Compound; Space group; Functional; Reuss bulk modulus K_R at 300 K (r2SCAN) [GPa]
BaMg2Si2O7; Cmcm; r2SCAN, Reuss's bound at 300 K; 77.5
L10 NiCu; P4/mmm; r2SCAN, Reuss's bound at 300 K; 179.0